DFT results

Be$_8$Sc$_2$LiP$_8$ [C2/m] | DFT-r2SCAN | magnetic moment: 0.00 μ_B/atom
Cs$_4$O$_4$C [Cmc2$_1$] | DFT-r2SCAN | magnetic moment: 0.00 μ_B/atom